Calculated properties

Ag [R-3m] by r²SCAN → cell volume V (hexagonal axes, 9 atoms) 156.1 Å³
Gd2O3 [P6/mmm] by SevenNet-l3i5 (machine-learned potential) → cell volume V 98.28 Å³, number of atoms in the cell 5
Zn3MgO4 [Cm] by r²SCAN → unit cell volume 189.0 Å³, number of formula units Z 2
In3Hf4C2 [P-6m2] by r²SCAN → cell volume (9 atoms) 167.5 Å³
Hf2Mo2SiO12 [Pbcn] by r²SCAN → unit cell volume 1183 Å³, number of atoms in the cell 68, volume per atom 17.39 Å³
InHf3N4 [Pm-3m] by PET-OMat-S (machine-learned potential) → unit-cell volume 96.64 Å³, number of atoms in the cell 8
BiSbS3 [Cm] by PBE+D3(BJ) → cell volume V 484.1 Å³, number of formula units Z 4
Au3BaNaSb2 [R-3m] by r2SCAN+rVV10 → unit cell volume (hexagonal axes) 593.5 Å³, number of atoms in the cell 21